First-principles data

crystal; space group; theory; formation energy per atom [eV atom⁻¹]
Sr3CrS5; P63/mcm; r2SCAN; -1.83
PbSe2; I4/mcm; LDA; -0.36